{"compound": "CoTi2O5", "space_group": "Cmcm", "method": "r2SCAN+U", "linear pressure coefficient of E_g [meV/GPa]": -8.4, "computed bandgap volume deformation potential α_V [eV]": 1.57, "computed hydrostatic deformation potential of the lowest direct gap (dE/d ln V) [eV]": 1.28, "logarithmic volume derivative of the magnetic moment": 0.04, "bulk modulus [GPa]": 187}
{"compound": "SnLa₆Sb", "space_group": "No. 123", "method": "r2SCAN meta-GGA", "worst-axis resistivity scaling figure of merit ρ_0 × λ [×10⁻¹⁶ Ω m²]": 14.1}